Y7Co2Te2 (Imm2), Se dopant on a Te site (Se_Te) (8-fold site), 1 in 6 by LDA (remark: doubtful: it includes the strain energy of another functional's geometry) -> energy of substitution -0.8 eV
quartz-type boron arsenate (P3121) by r²SCAN -> ΔE_hull 30 meV/atom, cohesive energy 5.20 eV atom⁻¹, ρ_calc 4.00 g/cm^3 [lab value: density 4.004 g/cm³ (high-pressure trigonal, quartz type, calculated from X-ray cell)]
Sc2Y (I4/mmm) by MACE-MPA-0 (machine-learned potential) -> formation energy from the elements 0.1 eV atom⁻¹
NdCo2In (Pmma) by PBEsol -> current-weighted MFP at room temperature 6.4 nm, current spin polarization (majority spin positive) 75 %
GdGa0.125Sc0.875O3 (Pnma), random alloy by r²SCAN -> formation energy from the elements -3.7 eV atom⁻¹
YMg2In3 (Pmmm), (100) slab by PBEsol -> vacuum work function 4.0 eV
C15 Laves phase CeMg2 by r²SCAN -> Bader partial charge averaged over Ce sites 0.75 e, Bader partial charge averaged over Mg sites -0.38 e
K3SrPu2O9 (Cm) by r2SCAN+U -> Bader partial charge averaged over K sites 0.87 e, Bader partial charge averaged over Sr sites 1.63 e, Bader partial charge averaged over Pu sites 2.70 e, Bader partial charge averaged over O sites -1.07 e
Ag4TiS5 (I4) by r²SCAN -> mean atomic volume 20 Å3/atom
FePS (P21/c), S vacancy defect (Vac_S) by r2SCAN with HSE06 band edges -> E_c − ε(+/0) 0.23 eV, E_c − ε(0/−) 0.21 eV
CsMgH3 (R-3m), (10-14) slab, terminated by a half-occupied layer of Mg2H2 over 2 H, from the bulk band edges by HSE06 -> surface EA 1.7 eV
Lu2S3 (lutetium sulfide) (Pnma), on the lattice of Sb2S3 by HSE06+D3(BJ) -> frequency of the lowest Γ-point optical mode (negative values denote imaginary frequencies) 26.11 1/cm